Computed values

With r²SCAN, we obtain for ZrAlGe [P$\bar{6}$2m] a unit-cell volume (Z = 3) of 158.8 Å³.
Calculations on InSnF$_{7}$ [P2$_{1}$/c] with r²SCAN yield a cell volume (36 atoms) of 479.9 Å³.
With GGA-PBE, we obtain for ErCo9Si4 [I4/mcm, #140] a unit-cell volume of 673.7 Å³ and a number of formula units Z of 4.
Calculations on SnGe$_{3}$Se$_{4}$S$_{4}$ [P1] with r2SCAN+D3(BJ) yield a unit cell volume (12 atoms) of 325.5 Å³.
Calculations on RaPu(PO$_{4}$)$_{2}$ [C2/c] with r2SCAN+U yield a volume of the conventional unit cell (Z = 4) of 644.2 Å³.
Calculations on Mn$_{2}$Co$_{4}$Ga$_{2}$C [I4/mmm] with PET-OMat-S (machine-learned potential) yield a conventional cell volume of 201.6 Å³ and a number of formula units Z of 2.
Calculations on Mg$_{2}$GaSbN$_{4}$ [Pmc2$_{1}$] with optPBE-vdW yield a unit cell volume of 214.2 Å³ and a number of atoms in the cell of 16.
With PET-OMat-S (machine-learned potential), we obtain for Ir2CuSn [Fm-3m] a conventional cell volume (Z = 4) of 243.8 Å³.
Calculations on Tl$_{3}$Y$_{5}$O$_{12}$ [Pba2] with HSE yield a unit cell volume (Z = 4) of 1185 Å³.
With r²SCAN, we obtain for Cs$_{3}$(B$_{12}$H$_{12}$)I [R$\bar{3}$m] a cell volume V (hexagonal axes) of 1196 Å³ and a number of atoms in the cell of 84.
Calculations on MoRu$_{4}$Al$_{3}$ [P4/mmm] with SCAN yield a volume of the conventional unit cell (8 atoms) of 107.8 Å³ and a volume per atom of 13.48 Å³.
With PBEsol+U, we obtain for Na$_{3}$CuI$_{4}$ [R$\bar{3}$m] a cell volume (hexagonal axes) of 712.7 Å³ and a number of atoms in the cell of 24.
Calculations on Ca$_{2}$ZnWO$_{6}$ [I4/m] with HISS+SOC yield a unit cell volume of 232.2 Å³ and a number of formula units Z of 2.
With r²SCAN, we obtain for Mg$_{3}$O(CO$_{3}$)$_{2}$ [I$\bar{4}$2m] a unit cell volume (48 atoms) of 631.2 Å³.
Calculations on Zr$_{3}$Ti$_{3}$Ge$_{2}$Si [P$\bar{6}$2m] with r²SCAN yield a cell volume V of 161.5 Å³ and a number of atoms in the cell of 9.
Calculations on TmNiAs [F-43m] with GGA-PBEsol yield a unit cell volume of 215.1 Å³ and a number of atoms in the cell of 12.
Calculations on LiSmSi [Pnma] with vdW-DF-cx yield a volume of the unit cell (Z = 4) of 243.1 Å³.
With rev-vdW-DF2, we obtain for Ta3W2Mo3 [Pmmm] a volume of the conventional unit cell of 131.2 Å³ and a number of atoms in the cell of 8.
With GGA-PBEsol, we obtain for Sr$_{4}$MgZn$_{3}$ [I4/mmm] a unit-cell volume (32 atoms) of 945.8 Å³ and a volume per atom of 29.56 Å³.
Calculations on Ni8Ga2P [Immm] with r²SCAN yield a unit cell volume of 247.7 Å³, a number of formula units Z of 2 and a volume per atom of 11.26 Å³.
Calculations on Li3ReO4 [P2/c] with r²SCAN yield a unit cell volume (16 atoms) of 136.3 Å³ and a volume per atom of 8.520 Å³.
Calculations on MgZn$_{2}$O$_{3}$ [Immm] with rigid-ion Morse (force field) (remark: doubtful: it relaxed to a cell whose proportions differ from the given one's by over 8%) yield a unit-cell volume of 122.8 Å³ and a number of atoms in the cell of 12.
With r2SCAN+rVV10, we obtain for NbVO4 [I41] a cell volume (Z = 8) of 527.5 Å³ and a volume per atom of 10.99 Å³.
With SevenNet-l3i5 (machine-learned potential), we obtain for AuCoAs$_{2}$ [P$\bar{3}$m1] a cell volume V of 68.33 Å³ and a number of formula units Z of 1.
Calculations on Pt3Sn7 [Im-3m] with GGA-PBEsol yield a unit-cell volume (Z = 4) of 891.1 Å³.
With HSE, we obtain for Ac$_{3}$Al$_{5}$O$_{12}$ [Ia$\bar{3}$d] a volume of the conventional unit cell of 1998 Å³, a number of atoms in the cell of 160 and a volume per atom of 12.49 Å³.
With r²SCAN, we obtain for CeRu3B2 [P6/mmm] a unit cell volume (Z = 1) of 78.84 Å³.
With GGA-PBEsol, we obtain for Mn$_{2}$PtNiSb$_{2}$ [P$\bar{6}$2m] a unit cell volume (Z = 3) of 301.6 Å³.
With r2SCAN+U, we obtain for Y3Fe2Al3O12 [Ia-3d] a volume of the conventional unit cell (Z = 8) of 1814 Å³.
Calculations on Ca$_{7}$Pb$_{6}$La$_{2}$Ge$_{6}$Si$_{3}$O$_{34}$ [P$\bar{6}$] with r²SCAN yield a unit-cell volume of 891.5 Å³ and a number of formula units Z of 1.
Calculations on BaSr$_{3}$Zn [Pm$\bar{3}$m] with r²SCAN yield a volume of the unit cell (5 atoms) of 257.8 Å³.
Calculations on BiSbSe2Te [Cm] with r2SCAN+D4+SOC yield a unit cell volume of 602.0 Å³, a number of atoms in the cell of 20 and a volume per atom of 30.10 Å³.